When trigonal BiCuTe$_{2}$ [P3m1] (temperature: 600, bands: hse06, doping: 19) is calculated with Boltzmann transport at a constant relaxation time (r²SCAN's bands fitted to HSE06's, with spin-orbit coupling), the Seebeck coefficient at 600 K and an electron concentration of 10¹⁹ cm⁻³ in the constant relaxation time approximation is -9 uV/K, the electron conductivity effective mass at 600 K and a carrier concentration of 10¹⁹ cm⁻³ is 0.20 m₀, the complexity factor at 600 K under 10¹⁹ cm⁻³ electron doping is 3.1, the peak thermoelectric power factor (PF) for electrons at 600 K with a constant relaxation time of 10 fs is 16.8 μW/(cm K²), the maximum n-type power factor along the best axis at 600 K (τ = 10 fs) is 20.6 μW/(cm K²) and the n-type power factor anisotropy at 600 K (best-axis peak over worst-axis value at the same doping) is 2.3.